First-principles data

With r2SCAN+rVV10, we obtain for monoclinic C6H5NS4 (P2_1/c) an effective electron mass at 3° to the a direction of 2.6 m0 and an electron effective mass m_e* at 3° from the (001) normal of 34 m0.

Calculations on orthorhombic thallium sulfide Tl2S5 (P2_12_12_1) with r2SCAN+rVV10 yield an electron effective mass m_e* along the c direction of 1.1 m0, an electron effective mass along a of 1.3 m0 and an electron effective mass along the b axis of 1.8 m0.

Calculations on rhombohedral CsLaSeS (R3m) with r2SCAN+rVV10 yield an effective mass of electrons in the (001) plane of 0.57 m0 and an electron effective mass m_e* along the c direction of 0.62 m0.

Calculations on monoclinic RbLaTe2O8 (C2/c) with r2SCAN meta-GGA yield an electron effective mass m_e* at 10° from the (001) normal of 0.51 m0, an electron effective mass along the b axis of 0.77 m0 and an effective electron mass at 10° to the a direction of 0.80 m0.

With r2SCAN+rVV10, we obtain for tetragonal cesium rubidium mercury bromide CsRb2Hg2Br7 (I4/mmm) an effective mass of electrons in the (001) plane of 0.28 m0 and an electron effective mass m_e* along the c direction of 0.81 m0.

With r2SCAN meta-GGA, we obtain for monoclinic NaScP2O7 (P2_1/c) an electron effective mass m_e* at 11° from the (001) normal of 13 m0, an electron effective mass along the b axis of 18 m0 and an effective electron mass at 11° to the a direction of 27 m0.

Calculations on monoclinic Nd2CuGe2O8 (Cm) with r2SCAN meta-GGA yield an electron effective mass m_e* along the c direction of 7.5 m0.

Calculations on C5H4BaN2O5 (P-1) with r2SCAN+rVV10 yield an effective electron mass at 10° to the a direction of 6.1 m0, a m_e* at 7° from b of 19 m0 and an electron effective mass m_e* at 4° from the (001) normal of 45 m0.

With r2SCAN+rVV10, we obtain for trigonal Cs3RbK2Bi2 intermetallic (P3m1) an effective mass of electrons in the (001) plane of 0.17 m0 and an electron effective mass m_e* along the c direction of 0.15 m0.

With r2SCAN meta-GGA, we obtain for EuAg2SiS4 (I222) an electron effective mass along a of 0.22 m0, an electron effective mass along the b axis of 0.34 m0 and an electron effective mass m_e* along the c direction of 0.50 m0.

Calculations on tetragonal magnesium zinc fluoride MgZn2F6 (P4_2/mnm) with r2SCAN meta-GGA yield an effective mass of electrons in the (001) plane of 0.51 m0 and an electron effective mass m_e* along the c direction of 0.48 m0.

Calculations on Li2UPuN4 (I-4m2) with r2SCAN meta-GGA yield an effective mass of electrons in the (001) plane of 6.6 m0 and an electron effective mass m_e* along the c direction of 17 m0.

With r2SCAN+rVV10, we obtain for triclinic C2H5CdN3O5S (P-1) an electron effective mass at 17° from the normal to the ac plane of 7.5 m0, a conduction-band effective mass at 19° from the c axis of 12 m0 and an effective electron mass at 13° to the a direction of 35 m0.

With r2SCAN+rVV10, we obtain for C16H15N3OS (P-1) an effective electron mass at 3° to the [10−1] direction of 1.6 m0, an effective electron mass at 24° to the a direction of 3.3 m0 and an electron effective mass at 7° from the normal to the ac plane of 17 m0.

With r2SCAN+rVV10, we obtain for Na3CdIn3Br8 (R-3m) an effective mass of electrons in the (001) plane of 0.65 m0 and an electron effective mass m_e* along the c direction of 0.53 m0.

With r2SCAN+U, we obtain for rhombohedral cobalt rhenium fluoride CoReF6 (R-3) an effective mass of electrons in the (001) plane of 8.1 m0 and an electron effective mass m_e* along the c direction of 20 m0.

Calculations on monoclinic lithium calcium protactinium selenide Li3Ca2PaSe6 (C2/m) with r2SCAN meta-GGA yield an effective electron mass at 7° to the a direction of 45 m0 and an electron effective mass along the b axis of 47 m0.

Calculations on triclinic C5H10N7NaO2 (P-1) with r2SCAN+rVV10 yield an effective electron mass at 6° to the [10−1] direction of 7.8 m0, an effective electron mass at 14° to the [111] direction of 8.4 m0 and an effective electron mass at 20° to the [1−11] direction of 32 m0.

With r2SCAN+rVV10, we obtain for orthorhombic rubidium tantalum sulfide Rb3TaS4 (Pnma) an electron effective mass along a of 1.8 m0, an electron effective mass m_e* along the c direction of 2.7 m0 and an electron effective mass along the b axis of 3.5 m0.

Calculations on rhombohedral magnesium chromium tantalum nitride Mg3CrTa3N8 (R-3m) with r2SCAN meta-GGA yield an effective mass of electrons in the (001) plane of 0.46 m0 and an electron effective mass m_e* along the c direction of 0.73 m0.

Calculations on trigonal protactinium tantalum vanadium oxide PaTaVO6 (P-31c) with r2SCAN+U yield an effective mass of electrons in the (001) plane of 21 m0.

Calculations on monoclinic BiSbI6 (C2) with r2SCAN+rVV10 yield an effective electron mass at 9° to the a direction of 0.60 m0, an electron effective mass along the b axis of 0.82 m0 and an electron effective mass m_e* at 9° from the (001) normal of 1.0 m0.

Calculations on tetragonal LaCmO2Br2 (P4mm) with r2SCAN+rVV10 yield an effective mass of electrons in the (001) plane of 0.92 m0 and an electron effective mass m_e* along the c direction of 2.3 m0.

With r2SCAN+rVV10, we obtain for rhombohedral Ca3SbP (R3c) an effective mass of electrons in the (001) plane of 1.5 m0 and an electron effective mass m_e* along the c direction of 1.2 m0.

Calculations on triclinic lithium manganese titanium oxide LiMn2TiO6 (P1) with r2SCAN+U yield an effective electron mass at 5° to the a direction of 0.84 m0, a conduction-band effective mass at 4° from the c axis of 1.2 m0 and an electron effective mass at 5° from the normal to the ac plane of 12 m0.

With r2SCAN meta-GGA, we obtain for rhombohedral lithium iridium oxide Li8IrO6 (R-3) an effective mass of electrons in the (001) plane of 7.1 m0 and an electron effective mass m_e* along the c direction of 2.6 m0.

Calculations on rhombohedral lithium iridium oxide Li7IrO6 (R3) with r2SCAN meta-GGA yield an effective mass of electrons in the (001) plane of 34 m0 and an electron effective mass m_e* along the c direction of 26 m0.

With r2SCAN meta-GGA, we obtain for tetragonal radium technetium oxide Ra3Tc2O7 (I4/mmm) an effective mass of electrons in the (001) plane of 0.25 m0.

Calculations on dravite (NaMg3Al6Si6O18(BO3)3(OH)4) with r2SCAN meta-GGA yield an effective mass of electrons in the (001) plane of 0.52 m0 and an electron effective mass m_e* along the c direction of 0.54 m0.

With r2SCAN+U+rVV10, we obtain for monoclinic chromium molybdenum oxide Cr2MoO8 (Cm) an electron effective mass along the b axis of 1.8 m0 and an electron effective mass m_e* along the c direction of 5.8 m0.

With r2SCAN meta-GGA, we obtain for orthorhombic cesium yttrium cadmium fluoride CsYCdF6 (Imma) an electron effective mass along a of 0.56 m0, an electron effective mass m_e* along the c direction of 0.59 m0 and an electron effective mass along the b axis of 0.65 m0.

Calculations on rhombohedral sodium thallium vanadium fluoride NaTl2V3F12 (R-3m) with r2SCAN+U yield an effective mass of electrons in the (001) plane of 4.0 m0 and an electron effective mass m_e* along the c direction of 13 m0.